Computed values

YBaCuRuO5 in P4mm by LDA+U -> total magnetic moment per formula unit 0.00 μB
LiZn3 in R32 by r2SCAN -> magnetic moment per formula unit 0.00 μB
BaInAlSe4 in Ama2 by r2SCAN+rVV10 -> magnetic moment 0.00 μB per formula unit
V2IrGe in P21/m by r2SCAN -> total spin moment 0.00 μB/formula unit
LiInPb2 in P2/m by r2SCAN -> total spin moment per formula unit 0.00 μB
LiVO2 in I41/amd by PBE -> total spin moment 0.00 μB/formula unit
HgTaS2 in Pmc21 by rev-vdW-DF2 -> magnetic moment 0.00 μB/formula unit
Sr4GeSiS8 in Pmc21 by r2SCAN+rVV10 -> net moment 0.00 μB/formula unit